With LDA, we obtain for monoclinic HfTi2N3 (space group P2_1/m) a cell volume (12 atoms) of 118.5 Å³ and a volume per atom of 9.873 Å³.